First-principles data

At the SevenNet-l3i5 (machine-learned potential) level, tetragonal MoHf<sub>4</sub>C<sub>2</sub>N<sub>3</sub> in I4mm shows a unit cell volume of 238.8 Å³, a number of atoms in the cell of 20 and a volume per atom of 11.94 Å³.
According to rev-vdW-DF2, trigonal Sn<sub>2</sub>MoZrS<sub>4</sub>Se<sub>4</sub> in P3m1 has a cell volume (Z = 1) of 279.3 Å³.
At the MACE-MPA-0 (machine-learned potential) level, BiMnO2S in P4mm (remark: doubtful: it relaxed to a cell whose proportions differ from the given one's by over 8%) shows a conventional cell volume of 81.83 Å³ and a number of formula units Z of 1.
At the DFT (PBEsol) level, tetragonal Pt<sub>6</sub>TiAg in P4/mmm shows a cell volume of 120.3 Å³ and a number of formula units Z of 1.
At the r²SCAN+D3(BJ) level, monoclinic In<sub>2</sub>Bi<sub>2</sub>Sb<sub>2</sub>Se<sub>9</sub> in C2/m shows a volume of the unit cell of 818.3 Å³, a number of atoms in the cell of 30 and a volume per atom of 27.28 Å³.
According to DFT (PBE), trigonal AlInP<sub>2</sub> in P3m1 has a unit-cell volume of 93.96 Å³ and a number of formula units Z of 1.
According to DFT (r2SCAN), orthorhombic NiFeZr<sub>6</sub> in Amm2 has a unit-cell volume of 321.3 Å³, a number of formula units Z of 2 and a volume per atom of 20.08 Å³.
At the r²SCAN+rVV10 level, orthorhombic MgCa<sub>3</sub>Se<sub>4</sub> in Cmmm shows a cell volume V (16 atoms) of 390.9 Å³.
According to r²SCAN+rVV10, (BIBr2)(BI3) in Pm has a volume of the conventional unit cell (8 atoms) of 287.9 Å³ and a volume per atom of 35.99 Å³.
According to PET-OMAD-S (machine-learned potential), monoclinic Ti<sub>2</sub>Ag<sub>2</sub>Sc<sub>2</sub>Se<sub>5</sub>S<sub>3</sub> in Cm has a cell volume V (28 atoms) of 604.8 Å³ and a volume per atom of 21.60 Å³.
At the r²SCAN+rVV10 level, hexagonal Zn<sub>2</sub>Ca<sub>2</sub>Br in P6<sub>3</sub>/mmc shows a conventional cell volume (10 atoms) of 253.4 Å³.
According to DFT (LDA), hexagonal SnFe<sub>3</sub>Te<sub>2</sub> in P6<sub>3</sub>/mmc has a volume of the unit cell of 233.2 Å³ and a number of formula units Z of 2.
According to DFT (r2SCAN), ZnAl7 in Fm-3m has a unit cell volume (32 atoms) of 504.0 Å³.
According to DFT (r2SCAN), monoclinic LaBaF<sub>5</sub> in Cm has a cell volume of 658.6 Å³ and a number of atoms in the cell of 42.
At the PET-OMat-S (machine-learned potential) level, tetragonal barium triselenide (BaSe<sub>3</sub>) in P-42<sub>1</sub>m shows a unit cell volume (8 atoms) of 237.9 Å³.
According to DFT (r2SCAN), orthorhombic Ag<sub>3</sub>SiF<sub>8</sub> in C222 has a volume of the unit cell (24 atoms) of 391.9 Å³.
According to PET-MAD-S 1.6 (machine-learned potential), hexagonal Al<sub>2</sub>Cu<sub>2</sub>ZrY in P-6m2 has a conventional cell volume of 110.6 Å³ and a number of formula units Z of 1.
At the hybrid DFT (HSE06) level, cubic hafnium tungstate (HfW<sub>2</sub>O<sub>8</sub>) in P2<sub>1</sub>3 shows a cell volume of 772.2 Å³ and a number of atoms in the cell of 44.
At the DFT (r2SCAN) level, monoclinic Au<sub>2</sub>Y<sub>6</sub>Se<sub>3</sub>S in C2/m shows a volume of the conventional unit cell (24 atoms) of 582.5 Å³.
At the GFN1-xTB (tight binding) level, InGaAlAs3 in Fdd2 shows a conventional cell volume of 2257 Å³ and a number of formula units Z of 16.
At the DFT (r2SCAN) level, rhombohedral AgK<sub>2</sub>Fr<sub>3</sub>SbP in R3m shows a cell volume (hexagonal axes, Z = 3) of 959.9 Å³ and a volume per atom of 40.00 Å³.
At the r²SCAN+D3(BJ) level, trigonal ZnMgO<sub>2</sub> in P3m1 shows a unit cell volume of 46.75 Å³ and a number of formula units Z of 1.
According to optPBE-vdW, tetragonal Al<sub>4</sub>HgIn<sub>3</sub>Zn<sub>4</sub> in I4mm has a volume of the unit cell (24 atoms) of 487.5 Å³.
At the DFT (r2SCAN) level, monoclinic lead bismuth oxyiodide (PbBiO<sub>2</sub>I) in P2<sub>1</sub>/m shows a unit-cell volume (Z = 2) of 249.5 Å³ and a volume per atom of 24.95 Å³.